Computed values

Mg8SiGe3 (space group Pm-3m) by vdW-DF → unit cell volume (12 atoms) 272.2 Å³, volume per atom 22.68 Å³
Y2Ag2MgGa2 (space group No. 12) by PET-MAD-S 1.6 (machine-learned potential) → unit cell volume (Z = 2) 296.7 Å³
CrAlSi (space group Fdd2) by r2SCAN → unit cell volume 305.0 Å³, number of atoms in the cell 24
In2GaAlP4 (space group No. 17) by r2SCAN+rVV10 → unit cell volume 362.9 Å³, number of formula units Z 2
B2 WMo by PBE → unit cell volume (2 atoms) 32.06 Å³
Ge8SSe4Te3 (space group No. 6) by rev-vdW-DF2 → unit cell volume 400.6 Å³, number of atoms in the cell 16, volume per atom 25.04 Å³
Ga2SeS (space group No. 10) by BLYP+D3(BJ) → unit cell volume 184.6 Å³, number of formula units Z 2
AgMnSbBr6 (space group No. 149) by r2SCAN+U+rVV10 → unit cell volume (Z = 1) 259.4 Å³
MgMnBi2S4Br2 (space group No. 12) by PET-OMat-S (machine-learned potential) (remark: not the ground state) → unit cell volume 486.2 Å³, number of atoms in the cell 20
RbRhS2 (space group R3m) by HSEsol+SOC → unit cell volume (hexagonal axes) 244.1 Å³, number of atoms in the cell 12, volume per atom 20.34 Å³
Zr4InC2Te (space group No. 187) by r2SCAN → unit cell volume (Z = 1) 146.6 Å³
K2NaBr3 (space group No. 71) by vdW-DF → unit cell volume (12 atoms) 416.3 Å³
L12 Fe3Pt (space group No. 221) by EAM (force field) → unit cell volume (4 atoms) 47.73 Å³, volume per atom 11.93 Å³
Mg4H(BH4)7 (space group Cm) by r2SCAN → unit cell volume 1197 Å³, number of formula units Z 2, volume per atom 14.96 Å³
delta-MoN (space group P63mc) by PET-OMat-S (machine-learned potential) → unit cell volume (Z = 8) 161.8 Å³
KRbSr2Cl6 (space group Cmmm) by PBE → unit cell volume 691.7 Å³, number of formula units Z 2
TaVC2 (space group No. 123) by MACE-MPA-0 (machine-learned potential) → unit cell volume (Z = 1) 40.79 Å³, volume per atom 10.20 Å³
NaNbO3 (space group No. 160) by PET-OMAD-S (machine-learned potential) → unit cell volume (hexagonal axes) 186.2 Å³, number of formula units Z 3
LaScO3 (space group No. 187) by HSE06 → unit cell volume (5 atoms) 92.61 Å³
CdZn3STe3 (space group No. 38) by r2SCAN → unit cell volume 443.0 Å³, number of formula units Z 2
D1a MoNi4 by PET-OMat-S (machine-learned potential) → unit cell volume 116.2 Å³, number of formula units Z 2
Ti2InN MAX phase by r2SCAN → unit cell volume 114.4 Å³, number of formula units Z 2
NiCu2Sn4 (space group No. 12) by PBEsol → unit cell volume 260.2 Å³, number of atoms in the cell 14
WMo3S8 (space group Imm2) by optB88-vdW → unit cell volume 443.7 Å³, number of atoms in the cell 24, volume per atom 18.49 Å³